First-principles data

At the r²SCAN level, Tc₂Al [#139] shows an optical dielectric constant (real part, 633 nm) of 17 and an Im(ε) at 633 nm of 30.
According to r²SCAN, HfMnNi₆ [#123] has an optical dielectric constant (real part, 633 nm) of 5.4 and an Im(ε) at 633 nm of 32.
At the r²SCAN level, Ti₃Cu₄Si₆ [#139] shows an optical dielectric constant (real part, 633 nm) of 3.9 and an Im(ε) at 633 nm of 24.
According to r²SCAN, ScZrGa₆ [#123] has an optical dielectric constant (real part, 633 nm) of -1.3 and an Im(ε) at 633 nm of 28.